DFT results

- BeP2 (P4_12_12): r²SCAN band center of the strongest IR absorption 559 cm⁻¹, intensity of the strongest IR band 94.1 km/mol, total IR intensity 272 km/mol, highest infrared-active longitudinal optical mode frequency 628 cm⁻¹
- SnGe7Te8 (R3m): r2SCAN+rVV10 and r2SCAN band center of the strongest IR absorption 94 cm⁻¹, intensity of the strongest IR band 7498 km/mol, total IR intensity 11508 km/mol, highest infrared-active longitudinal optical mode frequency 181 cm⁻¹
- C22H22MnN8O6S2 (P-1): r2SCAN+rVV10 and HSE06 band center of the strongest IR absorption 3327 cm⁻¹, intensity of the strongest IR band 4374 km/mol, total IR intensity 16934 km/mol, highest infrared-active longitudinal optical mode frequency 3351 cm⁻¹